| Formula | Symmetry | Theory | Remark | Result |
|---|---|---|---|---|
| trigonal SrMn₂As₂ | P3̄m1, #164 | hybrid DFT (HSE06) | - | volume of the conventional unit cell 119.5 Å³; number of formula units Z 1 |
| tetragonal BiOCl | P4/nmm | r2SCAN+D3(BJ) | - | cell volume (Z = 2) 111.5 Å³ |
| orthorhombic CaTaO₂N | Pmc2₁, #26 | hybrid DFT (HSE06) | - | volume of the unit cell 245.2 Å³; number of formula units Z 4; volume per atom 12.26 Å³ |
| orthorhombic AuGaCl₄ | Cmcm, #63 | r2SCAN+rVV10 | - | volume of the conventional unit cell (24 atoms) 644.6 Å³ |
| Rb2NiO2 | I4/mmm | DFT (r2SCAN) | - | volume of the unit cell 225.8 Å³; number of atoms in the cell 10 |
| cubic Fe₃Ni | Pm3̄m, #221 | DFT (r2SCAN) | - | cell volume V 185.9 Å³; number of formula units Z 4 |
| monoclinic MgSe₂ | C2/m, #12 | r2SCANh | doubtful: it relaxed to a cell whose proportions differ from the given one's by over 8% | unit cell volume (Z = 2) 147.2 Å³; volume per atom 24.53 Å³ |
| Sc2AsSe | P4/mmm | MACE-MPA-0 (machine-learned potential) | - | unit-cell volume (Z = 1) 81.36 Å³; volume per atom 20.34 Å³ |
| rhombohedral Mg₂TiB₄ | R3̄m, #166 | DFT (r2SCAN) | - | volume of the unit cell (hexagonal axes) 226.8 Å³; number of formula units Z 3 |
| Sc3Rh2Pt | P4/mmm | DFT-PBEsol | doubtful: the k-mesh, or the interpolation on it, may be too coarse | unit-cell volume 99.41 Å³; number of formula units Z 1 |
| orthorhombic TaSi₂CGe₂ | Imm2, #44 | PET-MAD-S 1.6 (machine-learned potential) | - | unit-cell volume (Z = 2) 212.5 Å³; volume per atom 17.71 Å³ |
| tetragonal La₃FeAl₂O₉ | P4/mmm, #123 | DFT-PBEsol | - | cell volume V (15 atoms) 162.1 Å³ |
| Co2Pt | P-3m1 | r2SCAN-L | - | unit cell volume (3 atoms) 38.20 Å³ |
| In5P2As3 | Imm2 | DFT (r2SCAN) | - | cell volume 547.2 Å³; number of formula units Z 2; volume per atom 27.36 Å³ |
| Sn13C | I-4m2 | DFT (r2SCAN) | - | volume of the conventional unit cell 901.4 Å³; number of formula units Z 2; volume per atom 32.19 Å³ |
| antiperovskite Mg₃AsN | Pm3̄m, #221 | DFT (r2SCAN) | - | cell volume V 74.30 Å³; number of formula units Z 1; volume per atom 14.86 Å³ |